Ca3 Mo1 N4 (Pmn2_1, #31), absolute temperature 600 K; r2SCAN meta-GGA; cutoff frequency for 50% of the phonon heat transport: 67 cm-1; cutoff frequency for 90% of the phonon heat transport: 174 cm-1
Ag1 Hf1 In1 Pd1 (F-43m, #216); r2SCAN meta-GGA; n(In 5s) per atom summed over filled states: 1.1; centre of gravity of the occupied In 5s states with respect to the Fermi energy: -6.58 eV; n(In 5p) per atom summed over filled states: 2.6; centre of gravity of the occupied In 5p states with respect to the Fermi energy: -3.12 eV
Ag2 Ga2 S1 Se1 Te2 (C2, #5), under biaxial strain of -0.5% in the (001) plane; HSE06 hybrid DFT; cell volume per atom: 26.9 Å³/atom
Mn3 P4 Pd1 (P2_1/m, #11), double counting: fixed, bands: r2scan, kelvin: 600; r2SCAN+DMFT at 600 K with a fixed double counting; magnetic-ion contribution to the states at the poorer edge of the DMFT gap (0 if there is no gap or a wide band sets it): 0.00 %